Calculated properties

RuTa₄Te₄ (Ibam, no. 72); r2SCAN meta-GGA; root-mean-square Fermi speed ⟨v_F²⟩^(1/2): 2.75 10⁵ m/s; ωp,a: 0.55 eV; intraband plasma frequency for b-axis polarisation: 0.55 eV; plasma frequency along the c axis: 3.56 eV; ratio of the largest to the intermediate plasma frequency (r2SCAN): 6.5
NaThSb₂ (Pbcm, no. 57); r2SCAN meta-GGA; root-mean-square Fermi speed ⟨v_F²⟩^(1/2): 4.72 10⁵ m/s; ωp,a: 1.19 eV; intraband plasma frequency for b-axis polarisation: 1.31 eV; plasma frequency along the c axis: 4.63 eV; ratio of the largest to the intermediate plasma frequency (r2SCAN): 3.5
TiNi3H (Pm-3m); r2SCAN meta-GGA; root-mean-square Fermi speed ⟨v_F²⟩^(1/2): 1.45 10⁵ m/s; ωp,a: 2.71 eV; intraband plasma frequency for b-axis polarisation: 2.71 eV; plasma frequency along the c axis: 2.71 eV